| Formula | Space group | Theory | Volume of the conventional unit cell (hexagonal axes) [Å³] | Number of atoms in the cell | Volume per atom [Å³] |
|---|---|---|---|---|---|
| Ni4Zn | R-3m, #166 | DFT (PBEsol) | 162.3 | 15 | 10.82 |